Computed values

According to r²SCAN, Nb3CSe3 (P21/m, No. 11) has a reflectance (450 nm) of 37 %, a reflectance (550 nm) of 47 %, a reflectance (633 nm) of 51 % and a reflectance (650 nm) of 51 %.
At the r²SCAN level, La3Cu4Au2 (C2/m, No. 12) shows a reflectance (450 nm) of 44 %, a reflectance (550 nm) of 52 %, a reflectance (633 nm) of 75 % and a reflectance (650 nm) of 77 %.
At the r²SCAN level, CaMg3Rh (P21/m, No. 11) shows a reflectance (450 nm) of 62 %, a reflectance (550 nm) of 63 %, a reflectance (633 nm) of 70 % and a reflectance (650 nm) of 71 %.
At the r²SCAN level, Cu8ZnGe2 (Immm, No. 71) shows a reflectance (450 nm) of 47 %, a reflectance (550 nm) of 61 %, a reflectance (633 nm) of 78 % and a reflectance (650 nm) of 80 %.
At the r²SCAN level, SrNiZn2Ga (Imm2, No. 44) shows a reflectance (450 nm) of 52 %, a reflectance (550 nm) of 58 %, a reflectance (633 nm) of 60 % and a reflectance (650 nm) of 60 %.
According to r²SCAN, LaGa2Al (C2/m, No. 12) has a reflectance (450 nm) of 56 %, a reflectance (550 nm) of 54 %, a reflectance (633 nm) of 56 % and a reflectance (650 nm) of 56 %.
At the r²SCAN level, Ca2Cu4In3 (Cmce, No. 64) shows a reflectance (450 nm) of 55 %, a reflectance (550 nm) of 67 %, a reflectance (633 nm) of 71 % and a reflectance (650 nm) of 71 %.
At the r²SCAN level, Y2PdPt5 (Pbam, No. 55) shows a reflectance (450 nm) of 64 %, a reflectance (550 nm) of 57 %, a reflectance (633 nm) of 51 % and a reflectance (650 nm) of 50 %.
According to r²SCAN, Hf4Ru5In (P4/mmm, No. 123) has a reflectance (450 nm) of 48 %, a reflectance (550 nm) of 48 %, a reflectance (633 nm) of 50 % and a reflectance (650 nm) of 50 %.
At the r²SCAN level, HoNiB4 (I4/mmm, No. 139) shows a reflectance (450 nm) of 43 %, a reflectance (550 nm) of 48 %, a reflectance (633 nm) of 50 % and a reflectance (650 nm) of 51 %.
At the r²SCAN level, Mg5Ag4Ga (P4/mmm, No. 123) shows a reflectance (450 nm) of 80 %, a reflectance (550 nm) of 82 %, a reflectance (633 nm) of 76 % and a reflectance (650 nm) of 77 %.
According to r²SCAN, Y3ZnC (Pnma, No. 62) has a reflectance (450 nm) of 42 %, a reflectance (550 nm) of 47 %, a reflectance (633 nm) of 46 % and a reflectance (650 nm) of 47 %.
At the r²SCAN level, SrRh2SnSb (P4/nmm, No. 129) shows a reflectance (450 nm) of 44 %, a reflectance (550 nm) of 50 %, a reflectance (633 nm) of 56 % and a reflectance (650 nm) of 58 %.
At the r²SCAN level, Ni3VS4 (P-43m, No. 215) shows a reflectance (450 nm) of 34 %, a reflectance (550 nm) of 38 %, a reflectance (633 nm) of 34 % and a reflectance (650 nm) of 33 %.
At the r²SCAN level, SrScPt2Ga (I-4m2, No. 119) shows a reflectance (450 nm) of 35 %, a reflectance (550 nm) of 46 %, a reflectance (633 nm) of 42 % and a reflectance (650 nm) of 43 %.
According to r²SCAN, Fe5Ni2 (I4/mmm, No. 139) has a reflectance (450 nm) of 54 %, a reflectance (550 nm) of 59 %, a reflectance (633 nm) of 61 % and a reflectance (650 nm) of 61 %.
At the r²SCAN level, CaLaCuGe3 (Fmmm, No. 69) shows a reflectance (450 nm) of 46 %, a reflectance (550 nm) of 47 %, a reflectance (633 nm) of 46 % and a reflectance (650 nm) of 46 %.
At the r2SCAN+rVV10 level, ScTe2 (Immm, No. 71) shows a reflectance (450 nm) of 42 %, a reflectance (550 nm) of 37 %, a reflectance (633 nm) of 35 % and a reflectance (650 nm) of 36 %.
According to r²SCAN, NbV4Sn (F-43m, No. 216) has a reflectance (450 nm) of 55 %, a reflectance (550 nm) of 61 %, a reflectance (633 nm) of 60 % and a reflectance (650 nm) of 62 %.
According to r²SCAN, MoGaGe (P3212, No. 153) has a reflectance (450 nm) of 49 %, a reflectance (550 nm) of 50 %, a reflectance (633 nm) of 48 % and a reflectance (650 nm) of 48 %.
At the r2SCAN+rVV10 level, CsPdSe (C2/m, No. 12) shows a reflectance (450 nm) of 16 %, a reflectance (550 nm) of 18 %, a reflectance (633 nm) of 33 % and a reflectance (650 nm) of 35 %.
At the r²SCAN level, SrCu3Ga2 (P6/mmm, No. 191) shows a reflectance (450 nm) of 56 %, a reflectance (550 nm) of 56 %, a reflectance (633 nm) of 64 % and a reflectance (650 nm) of 64 %.
At the r²SCAN level, YScRh (Pnma, No. 62) shows a reflectance (450 nm) of 47 %, a reflectance (550 nm) of 45 %, a reflectance (633 nm) of 50 % and a reflectance (650 nm) of 51 %.
At the r²SCAN level, Ta5Ga2Ge (I4/mcm) shows a reflectance (450 nm) of 50 %, a reflectance (550 nm) of 51 %, a reflectance (633 nm) of 52 % and a reflectance (650 nm) of 52 %.
According to r²SCAN, ScNi3Si2 (P6/mmm, No. 191) has a reflectance (450 nm) of 43 %, a reflectance (550 nm) of 43 %, a reflectance (633 nm) of 44 % and a reflectance (650 nm) of 45 %.
According to r²SCAN, VRhAl5 (P4/mmm, No. 123) has a reflectance (450 nm) of 45 %, a reflectance (550 nm) of 48 %, a reflectance (633 nm) of 50 % and a reflectance (650 nm) of 50 %.
According to r²SCAN, Sc3BSb (Pm-3m) has a reflectance (450 nm) of 43 %, a reflectance (550 nm) of 41 %, a reflectance (633 nm) of 48 % and a reflectance (650 nm) of 49 %.
According to r²SCAN, La2CuAgSi2 (P-6m2, No. 187) has a reflectance (450 nm) of 39 %, a reflectance (550 nm) of 42 %, a reflectance (633 nm) of 48 % and a reflectance (650 nm) of 50 %.
According to r²SCAN, Sr2Au2Ge (C2/m, No. 12) has a reflectance (450 nm) of 44 %, a reflectance (550 nm) of 51 %, a reflectance (633 nm) of 53 % and a reflectance (650 nm) of 55 %.
According to r²SCAN, Zn2InGa9 (I41/amd, No. 141) has a reflectance (450 nm) of 87 %, a reflectance (550 nm) of 86 %, a reflectance (633 nm) of 86 % and a reflectance (650 nm) of 86 %.
According to r²SCAN, CaYGa (P63/mmc, No. 194) has a reflectance (450 nm) of 43 %, a reflectance (550 nm) of 57 %, a reflectance (633 nm) of 55 % and a reflectance (650 nm) of 55 %.
At the r²SCAN level, Ti4GeSiC2 (P-6m2, No. 187) shows a reflectance (450 nm) of 47 %, a reflectance (550 nm) of 47 %, a reflectance (633 nm) of 48 % and a reflectance (650 nm) of 48 %.